DFT results

At the r2SCAN meta-GGA level, N3 Ti1 W1 [C2/m] (nonmagnetic calculation) shows a mean atomic volume of 11.1 Å³/atom.
At the r2SCAN meta-GGA level, holmium sesquioxide [C2/m] shows an energy separation between the two highest valence bands of 0.00 eV.